Computed values

## Hf5VRh4 [P4/mmm]
r2SCAN results
magnetic moment: 0.00 μB per atom

## cubic ScUF$_{6}$ [No. 225]
r2SCAN+U results
magnetic moment: 0.38 μB per atom

## Mo6ZnGa5C3 [Cmc21]
r2SCAN results
magnetic moment: 0.00 μB per atom

## hexagonal TiSTe [No. 187]
r2SCAN results
magnetic moment: 0.02 μB per atom

## monoclinic MgFeGe$_{2}$O$_{6}$ [No. 15]
r2SCAN+U results
magnetic moment: 0.00 μB per atom

## orthorhombic Mn$_{3}$SiO$_{4}$F$_{2}$ [No. 62]
r2SCAN+U results
magnetic moment: 0.00 μB per atom

## orthorhombic LaBO$_{3}$
HSE06 results
magnetic moment: 0.00 μB per atom

## AcRuO4Br [C2/m]
r2SCAN results
magnetic moment: 0.00 μB per atom

## orthorhombic Eu$_{2}$YTaO$_{7}$ [No. 63]
r2SCAN results
magnetic moment: 1.09 μB per atom

## rhombohedral ordered MgTe$_{0.5}$Se$_{0.5}$ [No. 160]
HSEsol results
magnetic moment: 0.00 μB per atom

## orthorhombic YbOsO$_{3}$ [No. 63]
r2SCAN results
magnetic moment: 0.12 μB per atom

## rhombohedral Hf$_{2}$Mn$_{3}$Ir [No. 166], -1% biaxial strain parallel to (11$\bar{2}$0)
r2SCAN results
remark: not the ground state
magnetic moment: 1.27 μB per atom